Simulation summary

We ran CHGNet 0.3.0 (machine-learned potential) on ZnNi3O4 (space group Pm-3n) and found that its volume of the unit cell (16 atoms) is 164.8 Å³.